First-principles data

r2SCAN gives Ba1 In2 Sr2 (space group P4/mbm) a V/N of 37.3 Å^3/atom.
r2SCAN gives Sb2 Ti8 Zn1 (space group C2/m) a density of states at the Fermi energy of 0.66 per eV per atom.
r2SCAN gives Co1 Mo1 W1 (space group Fddd) a magnetization M of 0.00 μB per atom.
r2SCAN predicts that Ba1 Ca1 In2 Pd4 (space group P-6m2) (remark: metallic, and in good metals electrons carry most of the heat) has a B/G of 2.20, a longitudinal speed of sound of 3.38 km/s, a transverse wave speed cT of 1.80 km/s, an average sound velocity of 2.01 km/s, a Debye temperature of 210 K and a κ_min of 0.48 W/m·K.
r2SCAN with HSE06 band edges gives an erbium atom occupying a lithium lattice site in Li2 O13 Ti6 (space group C2/m) (at the defect's most favorable μ limit) (remark: further charges may be stable) a defect formation energy ΔHD,q (q = +2, EF = EV) of -6.27 eV and a defect formation energy ΔHD,q (q = +1, EF = EV) of -2.33 eV.
r2SCAN+rVV10 with HSE06 band edges gives a missing hydrogen atom in C7H7LiO4 (space group P2_1/c) (4e Wyckoff site, (x, y, z) = (0.29, 0.58, 0.42)) a no. of unpaired e⁻ (charge 0) of 1 and a no. of unpaired e⁻ (charge -1) of 0.00.
r2SCAN gives Ca2 F8 Si1 (space group C2/m) an average partial charge on calcium by Bader partitioning of 1.71 e, an average partial charge on silicon by Bader partitioning of 3.42 e and an average partial charge on fluorine by Bader partitioning of -0.86 e.
r2SCAN+rVV10 gives C14H40N6O16 (space group P-1) a C 2p PDOS per atom integrated over occupied states of 2.5, a centre of gravity of the occupied C 2p states with respect to the top of the valence band of -5.53 eV, a H 1s PDOS per atom integrated over occupied states of 0.5, a centre of gravity of the occupied H 1s states with respect to the top of the valence band of -6.25 eV, an O 2p PDOS per atom integrated over occupied states of 4.8 and a centre of gravity of the occupied O 2p states with respect to the top of the valence band of -3.13 eV.
r2SCAN+U predicts that O4 Sn2 Ti1 (space group P4_2/mbc) has a magnetization M of 0.00 μB per atom.
HSE06 predicts that Cu1 Fe3 Li3 O8 (space group R-3m) has a theoretical E_gap of 0.00 eV.
r2SCAN gives ordered In0.4Al0.6N (space group I-4m2) a V/N of 12.3 Å^3/atom.
r2SCAN predicts that Ca1 La2 Zn1 (space group P4/mmm) has a rigidity modulus of 15.9 GPa, an elastic modulus of 39.2 GPa, a Poisson's ratio ν of 0.23, a density of 4.68 g cm⁻³, a bulk modulus of 22.9 GPa and a universal elastic anisotropy (AU) of 1.0.
HSEsol predicts that trigonal SbI3 has a unit-cell parameter a of 7.436 Å and a lattice parameter c of 20.888 Å. Experiment gives it a = 7.47 Å (hR8).
DD-RSH-CAM predicts that Se3 Y2 (space group Fddd) has a theoretical smallest direct gap of 2.618 eV.
r2SCAN predicts that S1 Sc1 Te1 Y1 (space group R3m) has a V/N of 23.1 Å^3/atom.
r2SCAN with HSE06 band edges gives Ir3Ti on amorphous ZrO2 (remark: a learned potential made the glass; doubtful) a p-type SBH of 3.292 eV.
r2SCAN predicts that Pd7 Te4 (space group P2_12_12) has a D(EF) with spin-orbit interaction of 0.45 per eV per atom.
r2SCAN+rVV10 gives Rb11Ag3O5 (space group R3m) a formation enthalpy of -0.82 eV/atom.
PET-OMat-S (machine-learned potential) predicts that Ni1 Si2 Ti1 (space group P4/mmm) has a V/N of 12.8 Å^3/atom.
r2SCAN+rVV10 gives Cd1 N4 W2 Zn1 (space group P-3m1) a magnetization M of 0.00 μB per atom.
r2SCAN gives Ca2 O1 Sb2 Sc2 (space group I4/mmm) an O-site Vzz of 1.68 ×10²¹ V/m², an asymmetry parameter η of the O EFG tensor of 0.33, an O NQCC (absolute value) of 1.04 MHz and a highest ν_NQR(O) of 0.305 MHz.
r2SCAN predicts that Au1 Ir2 Y3 Zn3 (space group P-62m) has an optical dielectric constant (real part, 633 nm) of -6.2 and an imaginary part of the dielectric function at 633 nm of 15.
r2SCAN predicts that Au2 Cu1 Pt1 (space group R3m) has a partial DOS of Pt 5d states at EF per eV and Pt atom of 0.62, a partial DOS of Cu 3d states at EF per eV and Cu atom of 0.13 and a partial DOS of Au 5d states at EF per eV and Au atom of 0.084.
r2SCAN+rVV10 predicts that Br1 Cl2 Cu2 Rb1 (space group P2_1/m) has a distance to the convex hull of 19 meV/atom, a cohesive energy of 3.29 eV/atom and a density of 4.18 g cm⁻³.